First-principles data

K2MgH2F2 [I4/mmm, #139] / DFT (r2SCAN) / total magnetic moment 0.00 μB per formula unit
Li12Mn4SO11 [Amm2, #38] / hybrid DFT (HSE06) (remark: not the ground state) / net moment 16.00 μB/formula unit
Sc4TiVPd6 [C2/m, #12] / DFT (LDA) (remark: another spin order may be lower) / magnetic moment per formula unit 3.05 μB
Bi3O4F [I23] / DFT-PBEsol / total spin moment 0.00 μB per formula unit
Zr2CO [R-3m, #166] / DFT (r2SCAN) / magnetic moment 0.00 μB per formula unit
PbFe7Sc15InS32 [Cm, #8] / DFT (r2SCAN) (remark: the magnetic order is undecided) / net magnetic moment 4.00 μB per formula unit
La3Si3Sb [P-1, #2] / DFT (r2SCAN) / total spin moment 0.00 μB/formula unit
Mg3Al3N5 [P2_1/c, #14] / hybrid DFT (HSE06) / net magnetic moment 0.00 μB/formula unit